Calculations on La₂NiGa₃ in No. 69 with r2SCAN yield a CIELAB lightness L* of 73, an a* of -1, a CIE 1976 b* coordinate of -3 and a CIELAB chroma of 3.

With r2SCAN+rVV10, we obtain for C₂₄H₁₄F₁₂N₄O₈Rh₂ in No. 2 an energy separation ΔE to the next valence band of 0.00 eV.

With r2SCAN, we obtain for CaCoGa2 in Cmcm a 3d-projected local density of states at the Fermi level per eV per calcium atom of 0.35, a 3d-projected local density of states at the Fermi level per eV per cobalt atom of 1.26, a 4s-projected local density of states at the Fermi level per eV per gallium atom of 0.044 and a 4p-projected local density of states at the Fermi level per eV per gallium atom of 0.40.

Calculations on W2VSe4Te2 in P3m1 with TASK yield a total magnetic moment per atom of 0.11 μ_B/atom.

With r2SCAN+U, we obtain for a (120)-oriented BeGeN₂ surface in No. 33 a surface energy γ of 2.09 J m⁻².

Calculations on a Fe atom occupying a Cr lattice site (Fe_{Cr}) in VCr₂AlB₄ in No. 47 (on 1 of 8 sublattice sites) with r2SCAN yield a density of electronic states g(E) within roughly 0.4 eV on either side of the Fermi level of 0.365 states/eV per atom.

With r2SCAN+rVV10, we obtain for ordered LiSr₀.₅Ca₀.₅Sb in No. 164 an effective mass of electrons of 0.41 m₀.

With r2SCAN+rVV10, we obtain for PdH₂I₈ in No. 2 an average Bader charge of Pd of 0.21 e, an average Bader charge of H of -0.01 e and an average Bader charge of I of -0.02 e.

Calculations on a Ti atom occupying a Ta lattice site (TiTa) in Sr₂YTaO₆ in No. 14 with r2SCAN with HSE06 band edges (remark: further charges may be stable) yield an emission linewidth at room temperature for electron capture by the 0 charge state of 0.70 eV.

With r2SCAN+rVV10 with HSE06 band edges, we obtain for Mg vacancy in Mg4ZnSe5 in R3m (site 3a at 0 0 0.4, in the growth that favours it most) a formation energy with the Fermi level at midgap of 1.67 eV.

With PBEsol, we obtain for Pt₃Si₂ in No. 63 a density of electronic states g(E) within roughly 0.4 eV on either side of the Fermi level of 0.325 states/eV per atom, a G_Hill of 65.27 GPa, a VRH Young's modulus of 178.3 GPa, a max. Γ phonon freq. (computed cell) of 373.5 1/cm, a Hill-averaged Poisson ratio of 0.366 and a longitudinal wave velocity of the polycrystalline aggregate of 4.636 km s⁻¹.

Calculations on AuInTe₂ in No. 115 with PBEsol yield a lowest zone-center optical phonon frequency (negative if imaginary) of 24.54 1/cm.

With r2SCAN, we obtain for RuCu₃Si₃ in No. 11 (remark: the magnetic order is undecided) a max. atomic moment of 0.46 μB, a saturation magnetization of 0.00 T, a modulus of the electron spin polarization P(EF) of 0.00 % and a min(E_non-FM) − EFM of -2 meV per magnetic atom.

With r2SCAN+rVV10, we obtain for TaN(10-10) [P-6m2] grown on BaTiF₆(11-20) [R-3m] (remark: this method failed a lab check: work of separation) a work of separation of 0.423 J m⁻².

Calculations on FeIr₃ in No. 65 with r2SCAN yield an elastic tensor component C44 of 225 GPa, an elastic tensor component C55 of 114 GPa and an elastic tensor component C66 of 227 GPa.

With r2SCAN with HSE06 band edges, we obtain for F on O's site in YBiO3 in Pnma (site 8d at 0.18 0.57 0.66, in the growth that favours it most) a formation energy with the Fermi level at midgap of 0.63 eV.

With r2SCAN+rVV10, we obtain for La₄Au₃Sb₈ in No. 115 a shortest Au–Sb bond length of 2.70 angstrom, a nearest-neighbour Sb–Sb distance of 3.15 angstrom and a shortest La–Sb bond length of 3.28 angstrom.

Calculations on CuTa₂O₆ in No. 2 with r2SCAN (remark: not the ground state) yield a ΔHf of -2.51 eV/atom.

Calculations on K2AgP4O12 in Cc with r2SCAN yield a total magnetic moment per atom of 0.05 μ_B/atom.

With r2SCAN, we obtain for Zr3Rh2AuZn3 in P-62m an ε1 at 633 nm of 4.7 and an imaginary dielectric function ε2(633 nm) of 26.

With r2SCAN, we obtain for ErAl3(BO3)4 in R32 (at 600 K) a phonon frequency at 50% of cumulative κ_lat (grain size 100 nm) of 141 1/cm and a phonon frequency at 90% of cumulative κ_lat (grain size 100 nm) of 401 1/cm.

Calculations on Tl2PdBrCl3 in Amm2 with r2SCAN yield a r2SCAN-calculated gap in the absence of spin-orbit effects of 0.88 eV.

Calculations on NaCa2TiCl8 in P2/m with r2SCAN+U+rVV10 shifted to the HSE06 gap yield a direct absorption onset at α = 1 μm⁻¹ of 4.36 eV, a calculated offset of the absorption onset above the band gap of 1.47 eV, a direct absorption onset at α = 10 μm⁻¹ of 4.60 eV, a direct contribution to the absorption coefficient at 589 nm of 0.00 per μm and a maximum theoretical PV efficiency for a 0.5-micrometer-thick absorber (direct absorption only) of 0.0 %.

Calculations on Al₂SnSi₂ in No. 3 with r2SCAN yield a volume of 20.7 Å3/atom.

Calculations on CsRbGeCl₄ in No. 107 with r2SCAN+rVV10 yield an electron occupation of the 4p subshell per germanium atom of 1.6, an electron occupation of the 3p subshell per chlorine atom of 5.6 and a normalized first moment of the occupied Cl 3p projected density of states about the VBM of -3.34 eV.

Calculations on Tc₃Co in No. 194 with r2SCAN yield a density of 11.14 g/cc, an energy above the lowest-energy combination of other phases of -2 meV/atom, a cohesive energy Ec of 5.88 eV/atom and a N(EF) of 0.78 per eV per atom.

With r2SCAN + SOC, we obtain for AgVOF₄ in No. 14 (remark: The holes are so heavy that they may hop rather than move in bands, which the calculation assumes) a conductivity-to-relaxation-time ratio (undoped, most conductive direction, 900 K) of 0.00020 ×10¹⁸ per Ω m s and an undoped conductivity-to-relaxation-time ratio in the second most conductive principal direction at 900 K of 0.00018 ×10¹⁸ per Ω m s.

With r2SCAN+rVV10, we obtain for Na3Sr3Bi2P in P-62m a magnitude of CQ(Sr) of 20.3 MHz, a highest-frequency Sr NQR line of 3.36 MHz, a principal component of the electric field gradient at the bismuth site of -8.20 ×10²¹ V/m², a bismuth electric field gradient (EFG) asymmetry parameter of 0.00, a magnitude of CQ(Bi) of 83.6 MHz and a highest-frequency Bi NQR line of 13.9 MHz.

With r2SCAN, we obtain for CuAu₄Ge in No. 12 a plasma frequency ωp of 5.98 eV, a root mean square (RMS) electron velocity on the Fermi surface of 9.13 ×10⁵ m/s, an interconnect figure of merit ρλ of 13.5 ×10⁻¹⁶ Ω m², a lowest free-carrier plasma energy of 4.39 eV, a max. plasma freq. of 6.82 eV and an electrical resistivity times electron mean free path (ρ·λ) for transport along the best axis of 10.8 ×10⁻¹⁶ Ω m².

Calculations on PrBS₃ in No. 33 with HSE06 (remark: 4f levels left out) yield a calculated VBM–CBM gap of 3.36 eV.

With r2SCAN shifted to the HSE06 gap, we obtain for Cs2AgGa3F12 in R-3m a RI (long-wavelength limit) of 1.48, a high-frequency relative permittivity of 2.20, a real part of the complex refractive index at 589 nm of 1.49, a long-wavelength birefringence of 0.010, a Δn(589 nm) of 0.011 and a νd of 85.

With r2SCAN+rVV10 with HSE06 band edges, we obtain for P63/mmc Al5C3N(0001) on C2/c CaGa4O7(20-1) a valence-band edge of Al₅C₃N above that of CaGa₄O₇ of 2.53 eV and a conduction-band edge of Al₅C₃N above that of CaGa₄O₇ of 0.346 eV.